Computed values

PtLa2O5 (space group #14) was studied in r2SCAN meta-GGA, where its magnetic moment equals 0.00 μB/formula unit.
LiKBr2 (space group #36) was studied in r2SCAN meta-GGA, where its total spin moment per formula unit equals 0.00 μB.
W2SiO6 (space group #12) was studied in r²SCAN+rVV10, where its magnetic moment equals 0.00 μB per formula unit.
Within r²SCAN+rVV10, γ''-NbNi3 (space group I4/mmm) is found to have a magnetic moment of 0.00 μB/formula unit.
NiFe (space group P4mm) was studied in DFT-LDA (remark: another spin order may be lower), where its magnetic moment equals 2.88 μB/formula unit.
Fe12Zr2As7 (space group #6) was studied in r2SCAN meta-GGA, where its total magnetic moment equals 11.25 μB/formula unit.
Al5Mo (space group #182) was studied in r2SCAN meta-GGA, where its total magnetic moment equals 0.00 μB/formula unit.
CuZnGaS3 (space group C222) was studied in r2SCAN meta-GGA, where its total spin moment per formula unit equals 0.00 μB.
Within r²SCAN+rVV10, MgThH6 (space group #166) is found to have a net magnetic moment of 0.00 μB per formula unit.
Within r2SCAN meta-GGA, Pt4Mn2P (space group #139) is found to have a total magnetic moment per formula unit of 0.00 μB.
Hf4AsN4Br2 (space group #166) was studied in r²SCAN+D4, where its net magnetic moment per formula unit equals 0.00 μB.
TaHgLiS4 (space group #82) was studied in r²SCAN+rVV10, where its magnetic moment equals 0.00 μB per formula unit.
IrFe5 (space group #123) was studied in r²SCAN+rVV10, where its net magnetic moment per formula unit equals 14.77 μB.
Within PBE+U, Sn5Co3Gd2 (space group #72) (remark: another spin order may be lower) is found to have a total magnetic moment of 13.7 μB/formula unit.
Ga2Mn3O8 (space group #12) was studied in r²SCAN+U, where its magnetic moment equals 0.00 μB per formula unit.
Within rev-vdW-DF2, GaHfPd2 (space group #225) is found to have a magnetic moment of 0.00 μB/formula unit.
Within r²SCAN+rVV10, Sn2SiO6 (space group #4) is found to have a net magnetic moment per formula unit of 0.00 μB.
Within r2SCAN meta-GGA, ZnCd3Ge4O12 (space group #88) is found to have a net moment of 0.00 μB per formula unit.
Within HSE06 hybrid DFT, GaZnAgSe3 (space group #122) is found to have a total magnetic moment per formula unit of 0.00 μB.
Within HSE06 hybrid DFT, Heusler Co2MnSi is found to have a net magnetic moment of 5.04 μB per formula unit.
monoclinic ZrO2 was studied in r2SCAN meta-GGA, where its net magnetic moment per formula unit equals 0.00 μB.
Within r2SCAN meta-GGA, NiRuGa2 (space group P4/mmm) is found to have a net magnetic moment of 0.00 μB per formula unit.
Within r2SCAN meta-GGA, Ni5Nb2Si3P3S2 (space group #156) is found to have a net magnetic moment per formula unit of 0.00 μB.
In6CuCo2Ni6 (space group #148) was studied in SOGGA11 (remark: another spin order may be lower), where its total magnetic moment equals 4.43 μB/formula unit.